Simulation summary

We ran r2SCAN on Ga₂AuCuZr₂ [P3m1] and found that its E_above_hull is 7 meV atom⁻¹, its atomization energy per atom is 4.65 eV atom⁻¹, its DOS(E_F) is 0.27 per eV per atom, its unenhanced Sommerfeld coefficient γ is 3.84 mJ/(mol K²), its ρ is 9.17 g cm⁻³ and its energy of formation including the spin-orbit interaction is -0.608 eV atom⁻¹.
We ran r2SCAN on Y10Ga3As3 [P-62m] and found that its E_above_hull is 32 meV atom⁻¹, its atomization energy per atom is 4.60 eV atom⁻¹, its DOS(E_F) is 0.40 per eV per atom, its unenhanced Sommerfeld coefficient γ is 15.0 mJ/(mol K²) and its ρ is 5.45 g cm⁻³.